Simulation summary

## C4HfTa3 (space group Pm-3m, #221)
the Boltzmann equation for a metal (r²SCAN, scaled by Ziman's formula, with PBEsol's spin-orbit correction) results
phonon-limited resistivity at 77 K from the Ziman formula (r2SCAN, including any spin-orbit correction): 3.50 μΩ-cm